Simulation summary

SrCdTi2O6 (space group C2/c) was studied in HSE, where its computed bandgap energy equals 4.77 eV.
Within r²SCAN, tetragonal GdCo2SiP (space group I4mm) is found to have a magnetic moment on the gadolinium atom of 7.02 Bohr magnetons, a magnetic moment on the cobalt atom of 0.71 Bohr magnetons and a magnetic moment on the silicon atom of -0.03 Bohr magnetons.
Within r2SCAN + spin-orbit coupling, positive charge carriers (holes) in orthorhombic BaYAuTe2Se (space group Cmcm) (remark: The undoped crystal's own electrons and holes change the coefficient by 10 μV/K or more up to 10¹⁸ per cm³ at 900 K, and the second set's often at heavier doping and lower temperature too. Those values hang on the gap, and on giving electrons and holes the same relaxation time. r2SCAN usually makes a gap too narrow. HSE06 gives these bands a gap of 1.18 eV) is found to have a S (600 K, doping 1e+18 cm⁻³) of 479 μV K⁻¹, a S (600 K, doping 1e+19 cm⁻³) of 287 μV K⁻¹, a S (600 K, doping 1e+20 cm⁻³) of 132 μV K⁻¹ and a S (600 K, doping 1e+21 cm⁻³) of 51 μV K⁻¹.
rhombohedral BiFe(BO3)2 (space group R-3) was studied in r2SCAN+U, where its ab-plane hole mass equals 1.7 m₀ and its effective hole mass along the crystallographic c axis equals 2.1 m₀.
monoclinic AcSCl (space group P21/c) was studied in r2SCAN+rVV10, where its electron effective mass for density of states calculations equals 5.4 m₀, its N_c at 300 K equals 3.2e+20 per cm³, its energy difference between the first and second conduction bands equals 0.00 eV, its valence-band hole effective mass equals 1.3 m₀, its effective hole mass for density of states calculations equals 5.9 m₀ and its effective DOS N_v (T = 300 K) equals 3.6e+20 per cm³.
Within r²SCAN, the point defect Mn_Mg in cubic Mg3N2 (space group Ia-3) (substitution level 1/24) is found to have a substitutional energy of 0.94 eV.
hexagonal Hf6PdSe2 (space group P-62m) was studied in r²SCAN, where its volume per atom equals 19.4 Å3/atom.
Sr2UO4 (space group Pbam) was studied in r2SCAN+U, where its ΔH_f equals -3.37 eV atom⁻¹.
Within r2SCAN+rVV10, trigonal Cs3Li2PuCl9 (space group P-3m1) is found to have an ab-plane hole mass of 1.9 m₀.
orthorhombic Ru6ZnAl5 (space group Immm) was studied in r²SCAN, where its Im ε_inter at ħω = 0.5 eV equals 84, its Im ε_inter at ħω = 0.75 eV equals 25, its Im ε_inter at ħω = 1 eV equals 10, its Im ε_inter at ħω = 1.25 eV equals 4.8, its Im ε_inter at ħω = 1.5 eV equals 2.6 and its Im ε_inter at ħω = 2 eV equals 2.8.
orthorhombic LaCrS3 (space group Pnma) (300 K) was studied in r²SCAN, where its κ_lat (a axis) equals 3.5 W m-1 K-1, its κ_ph ∥ b equals 7.7 W m-1 K-1 and its LTC along the c-axis equals 3.9 W m-1 K-1.
Within r²SCAN, NiRh4Zn2Ge (space group P4/mmm) is found to have a ΔH_f of -0.40 eV atom⁻¹.
Within r²SCAN, Ca2Pt4GeSi3 (space group P-4m2) is found to have a PDOS(E_F) of calcium 3d orbitals per eV per atom of Ca of 0.32, a PDOS(E_F) of platinum 5d orbitals per eV per atom of Pt of 0.30, a PDOS(E_F) of germanium 4s orbitals per eV per atom of Ge of 0.029, a PDOS(E_F) of germanium 4p orbitals per eV per atom of Ge of 0.30 and a PDOS(E_F) of silicon 3p orbitals per eV per atom of Si of 0.40.
the (0 1 0) monoclinic Rh16Pt7Ge surface (space group Cm) was studied in r²SCAN, where its surface energy equals 2.38 J m-2.
Within r2SCAN+rVV10, triclinic DyPSe4 (space group P-1) is found to have a m_e* at 8° from [110] of 0.52 m₀, a m_e* at 17° from [1−10] of 0.63 m₀ and an electron effective mass in a direction tilted 18 degrees from the perpendicular to the ab plane of 2.3 m₀.
Within r²SCAN, triclinic Rb2NaNpF6 (space group P-1) is found to have a nearest-neighbour bond length d(Na–F) of 2.28 Å, a nearest-neighbour bond length d(Np–F) of 2.30 Å and a nearest-neighbour bond length d(Rb–F) of 2.86 Å.